r2SCAN+rVV10 run on C15H15BrO3 (space group P21) finished: ΔE_hull = 219 meV per atom, E_coh per atom = 4.90 eV atom⁻¹, crystallographic density D_x = 1.60 g cm⁻³
DFT (r2SCAN) run on KHgF3 (space group Pm-3m) finished: band-gap shift per unit pressure = -14.4 meV/GPa, calculated change in band gap per unit volumetric strain = 0.87 eV, calculated hydrostatic deformation potential of the lowest direct gap (dE/d ln V) = -6.91 eV, K = 60.2 GPa
r2SCAN+rVV10 run on Y8GeAs3Te3 (space group R-3m) finished: principal EFG component V_zz at the Ge site = 1.04 ×10²¹ V/m², germanium electric field gradient (EFG) asymmetry parameter = 0.00, magnitude of the Ge quadrupole coupling constant = 4.92 MHz, Ge NQR frequency ν_NQR (highest line) = 0.821 MHz, principal EFG component V_zz at the As site = 1.75 ×10²¹ V/m², arsenic electric field gradient (EFG) asymmetry parameter = 0.38
r2SCAN shifted to the HSE06 gap run on SrLa2S2F4 (space group I4/mmm) finished: static index of refraction (electronic only) = 2.07, ε_∞ = 4.29, optical constant n at 589 nm = 2.15, zero-frequency electronic birefringence Δn(0) = 0.108, double refraction for 589 nm light = 0.137, threshold energy for direct absorption of 1 per micrometer = 3.52 eV